DFT results

| formula | symmetry | theory | remark | result |
|---|---|---|---|---|
| Pb3SnS3Se | R3m, no. 160 | mBJ | doubtful | electron band mass 0.20 m0 |
| LaRhP | I41md, no. 109 | optB88-vdW | - | density of states N(E) averaged over approximately EF ± 0.2 eV 0.565 states/eV per atom |